Computed values

r2SCAN run on CoNiGa2Ge2 (P-4m2) finished: conventional cell volume (Z = 1) = 85.45 Å³
r2SCAN run on Ce4MgN5 (I4/mmm) finished: conventional cell volume (20 atoms) = 306.0 Å³
r2SCAN+rVV10 run on C8H12Cl6N6O2Sn (P-1) finished: unit cell volume (35 atoms) = 423.1 Å³
PBEsol run on RuCoNi (C2/m) finished: conventional cell volume = 137.4 Å³, number of atoms in the cell = 12, volume per atom = 11.45 Å³
PBEsol run on Hg4S3Se (Pmm2) finished: cell volume V (8 atoms) = 209.5 Å³
r2SCAN+rVV10 run on NaTl2Br3 (Immm) finished: cell volume (Z = 2) = 389.0 Å³, volume per atom = 32.42 Å³
rVV10 run on C11H20N2O3 (P1) finished: unit cell volume (36 atoms) = 294.2 Å³, volume per atom = 8.172 Å³
r2SCAN run on LuScCu2O2S2 (P4mm) finished: volume of the conventional unit cell = 112.6 Å³, number of formula units Z = 1